Computed values

With GGA-PBEsol, we obtain for a Bi atom occupying a Ge lattice site in thortveitite-type Sc2Ge2O7 (1-in-6 replacement) a unit-cell edge length a of 6.452 Å, a b lattice parameter of 8.918 Å, a lattice parameter c of 4.989 Å, a ⟨d⟩ from the doped site to its 4 NNs of 2.090 Å and a volume change per atom of 2.076 %.
Calculations on the (011) surface of SnHPO4 in P21/c with r2SCAN+rVV10 yield a surface IP of 6.41 eV.
With r²SCAN, we obtain for La3Y2NbN6 in C2/m a density of states at the Fermi energy of 0.23 per eV per atom.
Calculations on interstitial Cu in amorphous In2O3 with HSE (remark: this method failed its lab check; a learned potential made the glass) yield a site-to-site spread (1σ) of the (+3/+2) transition level above the valence band maximum of 0.08 eV.
Calculations on SrCaMgAsP in Cmc21 with optB88-vdW yield a formation energy referenced to the Cmc21 phases of SrCaMgP2 and SrCaMgAs2 of -0.546 meV atom⁻¹.
With r²SCAN, we obtain for KNbS2 in P63/mmc a formation energy relative to the convex hull of 0.0 meV atom⁻¹, an atomisation energy per atom of 4.69 eV/atom and a density ρ of 4.04 g/cm^3.
With MACE-MPA-0 (machine-learned potential), we obtain for Ga1 Pd1 Y2 in P4/mmm a compression modulus of 78 GPa.
With r2SCAN with HSE06 band edges, we obtain for Ni on Hg's site in HgBeS2 in I-42d (in the growth that favours it most) (remark: further charges may be stable) a defect formation energy ΔHD,q (q = +2, EF = EV) of 0.77 eV, a defect formation energy ΔHD,q (q = +1, EF = EV) of 0.19 eV, a defect formation energy ΔHD,q (q = 0, EF = EV) of 0.44 eV, a defect formation energy ΔHD,q (q = -1, EF = EV) of 2.36 eV and a defect formation energy ΔHD,q (q = -2, EF = EV) of 5.56 eV.
With r²SCAN, we obtain for beta-CuB4O7 a frequency of the highest phonon mode of 1307 cm⁻¹, a frequency of the highest longitudinal optical (LO) mode at the Γ point of 1307 cm⁻¹, a mean phonon frequency of 660 cm⁻¹, a Debye temperature from the first moment of the phonon density of states of 1267 K, a maximum phonon gap of 0 cm⁻¹ and a zero-point vibrational energy (ZPVE) of 122.8 meV atom⁻¹.
Calculations on As1 Ba1 Na1 in P-62m with r2SCAN+rVV10 yield a mean atomic volume of 29.8 A^3/atom.
Calculations on B2 Ca1 Hf1 O6 in R-3 with r2SCANh, of the electrons alone, at long wavelengths yield a birefringence of 0.117 and an index of refraction of 1.761.
With r²SCAN, we obtain for Hf2AuP in R-3m an imaginary part of the interband dielectric function at 3 eV of 15 and an imaginary part of the interband dielectric function at 5 eV of 8.8.